DFT results

BiAu₁₀Ca in Pmmm; DFT-r2SCAN; bare intraband plasma frequency ħω_p: 4.47 eV; minimum Drude plasma frequency over polarization directions: 3.75 eV; Q_LSP (−ε′/ε″) at 633 nm: 0.77; opaque-surface solar absorptance α_sol: 35 %; T_vis of a 10 nm film: 35 %; spectral width of the indefinite-permittivity range: 0.00 eV
IrMnTi₄ in P4/mmm, cobalt substituting for iridium, 1/4 substitution; DFT-r2SCAN; average DOS within approximately ±0.4 eV of the Fermi level: 1.050 states/eV per atom; spin polarization around the Fermi energy: -24.15 %; total magnetization of the cell: 5.829 μ_B; largest single-site spin moment (m_max): 1.585 μ_B
AlIr₇ in Fm3̄m; DFT-r2SCAN; bare intraband plasma frequency ħω_p: 7.53 eV; Q_LSP (−ε′/ε″) at 633 nm: 0.50; opaque-surface solar absorptance α_sol: 24 %; T_vis of a 10 nm film: 13 %; mean ε2 over 800–2500 nm (interband only, no Drude term): 60
m-NbLaO₄, niobium vacancy defect; r2SCAN with HSE06 band edges; zero-phonon line for electron capture in charge state -1: 2.80 eV; relaxation energy E_rel (electron capture, initial charge -1): 1.29 eV; average phonon energy for electron capture in charge state -1: 100 meV; classical CC-diagram barrier to nonradiative electron trapping by a defect of charge -1: 0.44 eV; peak photon energy emitted if electron capture by the -1 charge state is radiative: 1.51 eV; luminescence band width at 300 K for capture of an electron by the defect with charge -1: 0.87 eV
WNa₅NO₄ in Cmc2₁, silicon substituting for nitrogen, 1/4 substitution; DFT-HSE06 (remark: doubtful); calculated largest eigenvalue gap in the neighborhood of the Fermi level: 1.254 eV; calculated HOMO-LUMO gap: 0.727 eV; total magnetization of the cell: 1 μ_B; largest single-site spin moment (m_max): 0.285 μ_B
LiMgN in Pnma; DFT-r2SCAN; atomic volume: 10.3 Å3/atom
RhMoTaHf in F4̄3m; DFT-r2SCAN; formation energy from the elements: -0.49 eV/atom
zinc-blende GaSb in F-43m, at 1.5 GPa; DFT-HSE06; atomic volume: 28.1 Å3/atom
LiOH·H₂O in C2/m, 300 K; r2SCAN+rVV10; median mean free path (MFP) of heat-conducting phonons: 9.1 nm; thermal-conductivity-weighted median phonon group velocity: 3.3 km/s
Mo₄MnK₄O₁₅ in P3̄; r2SCAN+U; convex hull distance ΔE_hull: 0.0 meV/atom; density: 3.64 g/cm^3
Zn₅Cu₃ in P4/mmm; DFT-r2SCAN; atomic volume: 12.8 Å3/atom
Al₃NdPb₂O₈ in Pn3̄m; DFT-r2SCAN; distance between the nearest aluminum and oxygen atoms: 1.74 angstrom; distance between the nearest lead and oxygen atoms: 2.32 angstrom; distance between the nearest neodymium and oxygen atoms: 2.35 angstrom
ScAcO₃ in Imma, neutral oxygen vacancy defect (4-fold site), 30-atom cell, chemical potentials of the pure elements; DFT-PBEsol; formation energy E_f: 6.47 eV
Rb2TiO3 in Cmce; DFT-r2SCAN; square root of the a-axis mean-square displacement of O at 298 K: 0.138 angstrom; RMS atomic displacement (O, b axis, 298 K): 0.141 angstrom; root-mean-square displacement of oxygen along the c axis at 298 K: 0.125 angstrom
Bi₂Pd₄Ba₃As₂ in P3̄m1; r2SCAN+rVV10; formation energy from the elements: -0.81 eV/atom
MnCrV₂ in Fm3̄m; DFT-r2SCAN; density: 6.85 g/cm^3